r²SCAN gives nickel boride (Ni2B) [I4/mcm] a Ni 3d electron count per atom (filled states) of 8.8, an occupied Ni 3d band centre relative to EF of -2.36 eV, a B 2p electron count per atom (filled states) of 2.7 and an occupied B 2p band centre relative to EF of -5.46 eV.